Computed values

PBEsol run on Rh2O3(II)-type In2O3, +3% (001) biaxial strain (remark: doubtful) finished: static k value = 16.8